Ta2NiS5 (Cmcm) was studied in BEEF-vdW, where its unit cell volume (32 atoms) equals 682.9 Å³.